{"compound": "film of P4_12_12 SiO2(100) on Fm-3m BaSe(100)", "method": "r2SCAN+rVV10", "shortest distance across [Å]": 2.21}
{"compound": "Pm-3m RuAl(111) on P21/m V2O5(001)", "method": "r2SCAN+rVV10", "shortest distance across [Å]": 1.77, "interface dipole [eV]": -2.57}
{"compound": "film of R3m MoS2(0001) on Fd-3m ZnAl2O4(111)", "method": "r2SCAN+rVV10", "shortest distance across [Å]": 2.26}
{"compound": "film of P6_3/mmc C(0001) on Fm-3m LaP(100)", "method": "r2SCAN+rVV10", "shortest distance across [Å]": 3.69, "interface dipole [eV]": 0.41}
{"compound": "film of P4/mmm TiAl(110) on F-43m ZnS(110)", "method": "r2SCAN+rVV10", "shortest distance across [Å]": 2.39, "interface dipole [eV]": -0.31}
{"compound": "Pnma PtSi(011) on Cmce Ba2PdF6(111)", "method": "r2SCAN+rVV10", "shortest distance across [Å]": 1.64, "interface dipole [eV]": 2.40}
{"compound": "film of P2_1/m ZrTe3(001) on Fd-3m MgAl2O4(110)", "method": "r2SCAN+rVV10", "shortest distance across [Å]": 2.92, "interface dipole [eV]": -0.620}
{"compound": "film of P6_3/mmc Ti(0001) on I4_1md NbAs(001)", "method": "r2SCAN+rVV10", "shortest distance across [Å]": 2.57}